Simulation summary

## Sr6Sc2Al4O15 (C2, no. 5)
r2SCAN results
remark: signs depend on the cell's orientation
electro-optic coefficient r22: 1.91 pm/V
electro-optic coefficient r12: 0.53 pm/V
electro-optic coefficient r41: 0.49 pm/V
electro-optic coefficient r61: -0.49 pm/V
electro-optic coefficient r52: 0.26 pm/V
electro-optic coefficient r63: -0.16 pm/V

## Ba3La4O9 (R3, no. 146)
r2SCAN results
remark: signs depend on the cell's orientation
electro-optic coefficient r11: 3.61 pm/V
electro-optic coefficient r33: -2.70 pm/V
electro-optic coefficient r22: 1.35 pm/V
electro-optic coefficient r13: -0.83 pm/V
electro-optic coefficient r51: -0.40 pm/V
electro-optic coefficient r41: 0.10 pm/V

## Cu2WSe4 (P-42m, no. 111)
r2SCAN and r2SCAN+rVV10 results
remark: signs depend on the cell's orientation
electro-optic coefficient r41: -1.51 pm/V
electro-optic coefficient r63: -0.73 pm/V

## GaAlN2 (Pmc2_1, no. 26)
r2SCAN results
remark: signs depend on the cell's orientation
electro-optic coefficient r33: 1.27 pm/V
electro-optic coefficient r13: -0.53 pm/V
electro-optic coefficient r23: -0.51 pm/V
electro-optic coefficient r51: -0.30 pm/V
electro-optic coefficient r42: -0.23 pm/V